Computed values

Formula & Symmetry & System & Method & Remark & Result \\
\hline
rocksalt InP & Fm-3m & - & WC & - & D(E) averaged from about 0.4 eV below to about 0.4 eV above E_F 0.498 states/eV per atom \\
trigonal HfMoGe & P31m & - & GGA-PBEsol & - & D(E) averaged from about 0.4 eV below to about 0.4 eV above E_F 0.872 states/eV per atom \\
ZrV3Mo2N6 & P3m1 & neutral C interstitial, 48-atom cell & TM & - & D(E) averaged from about 0.4 eV below to about 0.4 eV above E_F 0.485 states/eV per atom \\
orthorhombic Sr5Au2Ga & Fmmm & mercury at the gallium position, sublattice concentration 1/4 & r²SCAN & - & D(E) averaged from about 0.4 eV below to about 0.4 eV above E_F 0.723 states/eV per atom \\
tetragonal Ti2NbSi2 & P4/mbm & - & r2SCAN+rVV10 & - & D(E) averaged from about 0.4 eV below to about 0.4 eV above E_F 0.475 states/eV per atom \\
cubic Nb6PtAu & Pm-3 & - & LAK & - & D(E) averaged from about 0.4 eV below to about 0.4 eV above E_F 1.024 states/eV per atom \\
monoclinic TaAlB & C2/c & chlorine at the boron position, sublattice concentration 1/10 & r²SCAN & - & D(E) averaged from about 0.4 eV below to about 0.4 eV above E_F 0.296 states/eV per atom \\
MnCo2Ni2 & C2/m & - & r²SCAN & - & D(E) averaged from about 0.4 eV below to about 0.4 eV above E_F 0.814 states/eV per atom; spin polarisation of the electronic states near the Fermi level -62.55 %; maximum spin magnetic moment on a single atom 3.539 μB \\
rhombohedral Sc8Ge3BiTe4 & R-3m & - & r2SCAN+SOC & - & D(E) averaged from about 0.4 eV below to about 0.4 eV above E_F 0.258 states/eV per atom \\
tetragonal TaNi2Al5 & I4/mmm & tungsten at the tantalum position, sublattice concentration 1/5 & r²SCAN & - & D(E) averaged from about 0.4 eV below to about 0.4 eV above E_F 0.324 states/eV per atom \\
orthorhombic WP2 & Cmc21 & chromium at the tungsten position, sublattice concentration 1/12 & HSE & - & D(E) averaged from about 0.4 eV below to about 0.4 eV above E_F 0.128 states/eV per atom \\
cubic Y4Se3S & Pm-3m & neutral antisite sulfur on the selenium sublattice, 32-atom supercell & vdW-DF-cx & - & D(E) averaged from about 0.4 eV below to about 0.4 eV above E_F 0.492 states/eV per atom \\
IrCoPt & I4mm & Au substituting for Ir, 1 in 18 & r2SCAN+rVV10 & doubtful & D(E) averaged from about 0.4 eV below to about 0.4 eV above E_F 0.991 states/eV per atom; spin polarisation of the electronic states near the Fermi level 0.91 %; cell spin magnetic moment 0.898 μB; maximum spin magnetic moment on a single atom 2.138 μB \\
cubic Ti3Zn2N & P4132 & neutral hydrogen in an interstitial position, 24-atom supercell & TPSS & - & D(E) averaged from about 0.4 eV below to about 0.4 eV above E_F 0.850 states/eV per atom \\
monoclinic Y4BSeS2 & P2/m & - & HSE & - & D(E) averaged from about 0.4 eV below to about 0.4 eV above E_F 0.233 states/eV per atom \\
hexagonal Sc3SnC2 & P63/mmc & - & DFT-LDA & - & D(E) averaged from about 0.4 eV below to about 0.4 eV above E_F 0.554 states/eV per atom \\